First-principles data

According to r2SCAN+rVV10, triclinic C16H17IN2O3 (space group P-1) has a nearest neighbours (H–N) of 1.03 Å, a nearest neighbours (H–O) of 1.03 Å, a nearest neighbours (C–H) of 1.08 Å, a nearest neighbours (C–O) of 1.23 Å, a nearest neighbours (C–N) of 1.33 Å and a nearest neighbours (C–C) of 1.38 Å.

According to r2SCAN+U, Fr2KVF6 (space group R-3m) has a nearest neighbours (V–F) of 1.96 Å, a nearest neighbours (K–F) of 2.62 Å and a nearest neighbours (Fr–F) of 3.24 Å.

At the DFT-r2SCAN level, YScNi10 (space group Pmmm) shows a nearest neighbours (Ni–Ni) of 2.36 Å, a nearest neighbours (Sc–Ni) of 2.69 Å and a nearest neighbours (Y–Ni) of 2.79 Å.

At the DFT-r2SCAN level, triclinic Ti2O(PO4)2 (space group P-1) shows a nearest neighbours (P–O) of 1.51 Å and a nearest neighbours (Ti–O) of 1.71 Å.

At the r2SCAN+rVV10 level, orthorhombic NaAgSnCl4 (space group Imma) shows a nearest neighbours (Ag–Cl) of 2.53 Å, a nearest neighbours (Na–Cl) of 2.75 Å and a nearest neighbours (Sn–Cl) of 2.81 Å.

According to DFT-r2SCAN, trigonal Ca3LaPt8 (space group P3m1) has a nearest neighbours (Pt–Pt) of 2.69 Å, a nearest neighbours (Ca–Pt) of 3.14 Å and a nearest neighbours (La–Pt) of 3.17 Å.

According to DFT-r2SCAN, orthorhombic CoPd2S2 (space group Ibam) has a nearest neighbours (Co–S) of 2.20 Å and a nearest neighbours (Pd–S) of 2.36 Å.

At the DFT-r2SCAN level, tetragonal CoPt5Sb (space group P4/mmm) shows a nearest neighbours (Pt–Sb) of 2.70 Å, a nearest neighbours (Co–Pt) of 2.75 Å and a nearest neighbours (Pt–Pt) of 2.75 Å.